Simulation summary

Compound & Space group & Functional & EFG tensor eigenvalue V_zz for P [×10²¹ V/m²] & η of the EFG at P \\
\hline
LaNi₂GeP & I4mm, no. 107 & r2SCAN & 5.59 & 0.00 \\